Simulation summary

Calculations on Cm2Br3 [C2/m] with r²SCAN+rVV10 yield an energy offset ΔE to the next same-spin valence band of 0.21 eV. With r²SCAN+U, we obtain for Ca2 Co1 Hf1 O6 [P2_1/c] an energy offset ΔE to the next same-spin valence band of 0.00 eV. With r²SCAN+U, we obtain for Ra4CaMn2MoO12 [R3m] an energy offset ΔE to the next same-spin valence band of 0.00 eV. Calculations on Co3Cr3Te2O16 [Cm] with r²SCAN+U yield an energy offset ΔE to the next same-spin valence band of 0.12 eV. With DFT-r2SCAN, we obtain for hexagonal plutonium trihydride [P6_3/mmc] an energy offset ΔE to the next same-spin valence band of 0.46 eV. With r²SCAN+rVV10, we obtain for F4 O2 Re1 Tl2 [C2/m] an energy offset ΔE to the next same-spin valence band of 0.80 eV. Calculations on Ra2CuSi2O7 [P-421m] with DFT-r2SCAN yield an energy offset ΔE to the next same-spin valence band of 0.04 eV. Calculations on Ba1 Mn1 Sr1 Te3 [Cmcm] with r²SCAN+rVV10 yield an energy offset ΔE to the next same-spin valence band of 0.00 eV. Calculations on CaIrF6·2H2O [P2_1/c] with DFT-r2SCAN yield an energy offset ΔE to the next same-spin valence band of 0.00 eV. Calculations on K2Ca2OsO6 [C2/m] with DFT-r2SCAN yield an energy offset ΔE to the next same-spin valence band of 0.06 eV. Calculations on Li2CaRhF8 [Cmmm] with DFT-r2SCAN yield an energy offset ΔE to the next same-spin valence band of 0.34 eV. With r²SCAN+U+rVV10, we obtain for Cl1 Co1 H1 O1 [P6_3mc] an energy offset ΔE to the next same-spin valence band of 0.00 eV.